1. cubic double perovskite Sr2AlNbO6: MACE-MPA-0+D3(BJ) (machine-learned potential) volume of the unit cell 478.3 Å³, number of atoms in the cell 40
2. Pb2Ca2IBr7 [Cm]: HSE06+D3(BJ) volume of the unit cell 809.4 Å³, number of atoms in the cell 24
3. Hf5Mn4Ru [P4/mmm]: DFT-LDA (remark: doubtful) volume of the unit cell 149.6 Å³, number of formula units Z 1, volume per atom 14.96 Å³
4. AlB5N5P [Cm]: GFN1-xTB (tight binding) volume of the unit cell (24 atoms) 289.4 Å³
5. SrYF5 [C2/c, #15]: r2SCAN+rVV10 volume of the unit cell (Z = 4) 374.4 Å³, volume per atom 13.37 Å³
6. ordered Ga0.25Al0.75As [Cm, #8]: GGA-PBEsol volume of the unit cell 366.0 Å³, number of atoms in the cell 16
7. MoCd3 [Pm-3m, #221]: r2SCAN meta-GGA volume of the unit cell (4 atoms) 74.92 Å³, volume per atom 18.73 Å³
8. Cd5ZnP2BiAs [Amm2]: PET-MAD-S 1.6 (machine-learned potential) volume of the unit cell 512.4 Å³, number of atoms in the cell 20
9. LaSc5Sb6 [C2/m, #12]: r2SCAN+rVV10 volume of the unit cell (24 atoms) 642.0 Å³
10. Li2SnS3 [C2/m, #12]: r2SCAN+rVV10 volume of the unit cell 431.8 Å³, number of atoms in the cell 24, volume per atom 17.99 Å³
11. Ca3TaO6 [R-3, #148]: HSE06 hybrid DFT volume of the unit cell (hexagonal axes) 865.2 Å³, number of formula units Z 6
12. Ni2FeF6 [P42/mnm, #136]: r2SCAN+U volume of the unit cell (Z = 2) 206.6 Å³, volume per atom 11.48 Å³